Simulation summary

Task: estimate the PET-OMat-S (machine-learned potential) result for CaHg3STe3 [Amm2].
Answer: conventional cell volume 581.7 Å³, number of formula units Z 2 and volume per atom 36.36 Å³

Task: estimate the GGA-PBE result for Pb [Fm-3m].
Answer: conventional cell volume 127.6 Å³, number of atoms in the cell 4 and volume per atom 31.90 Å³

Q: What does PET-MAD-S 1.6 (machine-learned potential) give for AlSb [P63/mmc]?
A: The conventional cell volume is 93.54 Å³ and the number of atoms in the cell is 4.

Q: What does MS0 give for tetragonal TiNbMoSi [P4mm, tetragonal]?
A: The conventional cell volume is 62.58 Å³ and the number of atoms in the cell is 4.

Q: What does r²SCAN give for SrRh4As12 [Im-3]?
A: The conventional cell volume (34 atoms) is 637.2 Å³.

Task: estimate the GGA-PBE result for cubic RuTe2 [Pa-3, cubic].
Answer: conventional cell volume 269.7 Å³ and number of atoms in the cell 12

Task: estimate the r²SCAN result for tetragonal Ca2Pd3AgAs4 [P-4m2, tetragonal].
Answer: conventional cell volume 195.9 Å³ and number of formula units Z 1

Q: What does GGA-PBEsol give for triclinic GaSe2 [P1, triclinic]?
A: The conventional cell volume is 143.6 Å³, the number of atoms in the cell is 6 and the volume per atom is 23.93 Å³.

Q: What does DFT-LDA give for orthorhombic SnS [Pnma, orthorhombic]?
A: The conventional cell volume (Z = 4) is 184.3 Å³ and the volume per atom is 23.04 Å³.

Task: estimate the HSE result for D022 VNi3.
Answer: conventional cell volume (8 atoms) 86.08 Å³

Task: estimate the r²SCAN result for hexagonal Co3Rh4Pt [P-6m2, hexagonal].
Answer: conventional cell volume (8 atoms) 105.4 Å³

Task: estimate the SOGGA11 result for hexagonal V3MoN4 [P-6m2, hexagonal].
Answer: conventional cell volume (8 atoms) 71.76 Å³

Task: estimate the PET-MAD-S 1.6 (machine-learned potential) result for VTaSi2 [Pmmm].
Answer: conventional cell volume (4 atoms) 56.94 Å³

Q: What does DFT-LDA give for anatase TiO2?
A: The conventional cell volume (12 atoms) is 132.3 Å³.

Task: estimate the rev-vdW-DF2 result for rhombohedral DyAgS2 [R-3m, rhombohedral].
Answer: conventional cell volume (hexagonal axes) 252.2 Å³ and number of atoms in the cell 12

Task: estimate the PET-OMat-S (machine-learned potential) result for trigonal LaYO3 [P3m1, trigonal].
Answer: conventional cell volume 76.05 Å³ and number of atoms in the cell 5